DFT results

[r2SCAN] CeCoGe2 (Cmcm, no. 63): Fermi-level density of states = 0.83 per eV per atom
[r2SCAN+rVV10] Cu2ScTe3 (C2/m): Fermi-level density of states = 0.38 per eV per atom
[r2SCAN] ScPd2Ga2 (Pmmn, no. 59): Fermi-level density of states = 0.51 per eV per atom
[r2SCAN] Zr4Pt (I4/m): Fermi-level density of states = 0.86 per eV per atom
[r2SCAN] La3Ag2In (P4/mmm, no. 123): Fermi-level density of states = 0.90 per eV per atom
[r2SCAN] Y6GeSi2Se3 (C2/m): Fermi-level density of states = 0.14 per eV per atom
[r2SCAN] Mo2Co3Ga (P63/mmc): Fermi-level density of states = 0.81 per eV per atom
[r2SCAN] TiIrO4 (Cmmm, no. 65): Fermi-level density of states = 0.38 per eV per atom